Calculated properties

ScGaAl (No. 51) was studied in PET-MAD-S 1.6 (machine-learned potential), where its bulk modulus K equals 83 GPa.
A neutral Ga vacancy in In2GaP3 (Pmn21) (24-atom cell) was studied in DFT-HSE06, where its calculated largest gap near EF equals 0.452 eV and its calculated energy gap between occupied and unoccupied states equals 0.000 eV.
LuHgPb (P63/mmc) was studied in DFT-r2SCAN (remark: doubtful: the cell's symmetry or starting geometry may have kept it from a lower structure), where its average volume per atom equals 25.4 Å³/atom.
Within HSE06+SOC, Ag2ZnSiTe4 (I-4) is found to have a relaxation-time-normalized electrical conductivity of the undoped crystal parallel to the a axis at 900 K of 0.00083 ×10¹⁸ per Ω m s and an undoped electrical conductivity over relaxation time along the c axis at 900 K of 0.00069 ×10¹⁸ per Ω m s.
a film of Ti2O(10-10) on BP(110) was studied in r²SCAN+rVV10, where its shortest nearest-neighbour distance across the interface equals 2.12 Å and its interface dipole equals -1.38 eV.
Within DFT-r2SCAN, Ag2In2Bi (No. 127) is found to have a principal EFG component Vzz at the Bi site of -3.44 ×10²¹ V/m², an EFG asymmetry parameter η at the Bi site of 0.00, an absolute value of the nuclear quadrupole coupling constant of bismuth of 35.1 MHz and a highest ν_NQR(Bi) of 5.86 MHz.
amorphous Hf0.65Al0.3Sr0.05O1.8 was studied in DFT-r2SCAN (remark: a learned potential made the glass), where its static relative permittivity εr equals 15.276.
Within DFT-r2SCAN, Fe6RhPd12 (No. 148) is found to have a density of states at the Fermi energy of 0.65 per eV per atom.